With r2SCAN with HSE06 band edges, we obtain for a Zr self-interstitial (Zr_i) in cubic ZrOS (in the growth that favours it most) a formation energy E_f of the defect with charge +4 for a Fermi level at the top of the valence band of -1.30 eV, a formation energy E_f of the defect with charge +3 for a Fermi level at the top of the valence band of -0.44 eV, a formation energy E_f of the defect with charge +2 for a Fermi level at the top of the valence band of 1.30 eV, a formation energy E_f of the defect with charge +1 for a Fermi level at the top of the valence band of 3.86 eV, a formation energy E_f of the defect with charge 0 for a Fermi level at the top of the valence band of 6.75 eV and a formation energy E_f of the defect with charge -1 for a Fermi level at the top of the valence band of 10.88 eV.